Simulation summary

With r²SCAN, we obtain for Cs8 N3 Na2 Pb2 S6 (P-1) a calculated band gap of 1.32 eV.
With r²SCAN shifted to the HSE06 gap, we obtain for Mg1 O3 Pt1 (R3c) a refractive index at 589 nm (across c) of 2.79 and a refractive index at 589 nm (along c) of 2.89.
With r²SCAN+rVV10 shifted to the HSE06 gap, we obtain for RbTlGeI4 (I4mm) a refractive index at long wavelengths of 2.69, an electronic permittivity of 7.23, a refractive index at 589 nm of 2.91, a birefringence at long wavelengths of 0.469, a birefringence at 589 nm of 0.482 and an onset of direct absorption at 1 per μm of 1.18 eV.
Calculations on Ir1 Pd1 Zr2 (Amm2) with r²SCAN yield a field gradient Vzz (Pd) of 8.46 ×10²¹ V/m², a field gradient's asymmetry (Pd) of 0.26, a quadrupole coupling size (Pd) of 135 MHz and a highest NQR line (Pd) of 40.0 MHz.